Calculated properties

MnCrSb2O8 (Cmmm) was studied in r2SCAN+U, where its average self-force constant of Mn equals 312 N/m, its average self-force constant of Cr equals 328 N/m, its average self-force constant of Sb equals 573 N/m and its average self-force constant of O equals 247 N/m.